First-principles data

MACE-MPA-0 (machine-learned potential) run on LiGa [Fd-3m, #227], ε_biax = -2% in the (001) plane (remark: without LO-TO splitting) finished: highest phonon wavenumber at q = 0 (without LO–TO splitting) = 344 cm-1
DFT (PBEsol) run on NiAs-type IrSn [P63/mmc, #194], ε_biax = -1.6% in the (0001) plane finished: εzz (z normal to the (0001) plane) = 1.408 %